DFT results

AsSeI (space group No. 14) / r²SCAN+rVV10 / 46 component of the elastic stiffness tensor in Voigt notation: 0.0 GPa
La$_{2}$HfN$_{2}$Se$_{2}$ (space group No. 139), hole transport / HSE06 + SOC / S (600 K, doping 1e+18 cm⁻³): 507 μV/K / S (600 K, doping 1e+19 cm⁻³): 314 μV/K / S (600 K, doping 1e+20 cm⁻³): 154 μV/K / S (600 K, doping 1e+21 cm⁻³): 49 μV/K
MgZrRu$_{4}$ intermetallic (space group No. 216), at the lattice parameters of MgZrFe$_{4}$ / MACE-MPA-0 (machine-learned potential) (remark: without LO-TO splitting) / highest optical phonon frequency at Γ: 428 cm-1
zirconium zinc carbide (Zr$_{3}$ZnC) (space group No. 63) / r²SCAN / TCR at room temperature: 0.37 % per K / 77 K resistivity: 9.6 μΩ-cm / 8 nm wire resistivity at room temperature along the best of three axes: 42 μΩ-cm / current-weighted electron mean free path at room temperature: 3.2 nm / Drude momentum relaxation time at room temperature: 8.1 fs / Wiedemann–Franz estimate of κ$_{e}$ at room temperature: 12 W/(m K)
ordered NiSe$_{0.5}$S$_{0.5}$ (space group No. 35) / r²SCAN / mean Ni on-site force constant: 135 N/m / mean Se on-site force constant: 131 N/m / mean S on-site force constant: 153 N/m
C$_{10}$H$_{12}$CdN$_{4}$O$_{4}$ (space group No. 2) / r²SCAN+rVV10 shifted to the HSE06 gap / direct optical absorption onset E$_{onset}$ at 1 μm⁻¹: 5.00 eV / computed absorption onset energy minus bandgap: 0.06 eV / direct optical absorption onset E$_{onset}$ at 10 μm⁻¹: 5.52 eV / direct absorption coefficient at 589 nm: 0.00 per μm / photovoltaic efficiency limit of a 0.5 μm film from direct optical transitions: 0.0 %
C$_{26}$H$_{34}$Cl$_{4}$NOPPd (space group No. 1) / r²SCAN+rVV10 / m* of holes at 9° from the a-axis: 38 mₑ
TmWO$_{4}$Br (space group No. 2) / r²SCAN (remark: 4f levels left out) / computed smallest valence-to-conduction band separation at the same k-point: 3.16 eV / computed SOC-corrected band gap: 2.84 eV / computed minimum vertical band gap in the presence of SOC: 3.08 eV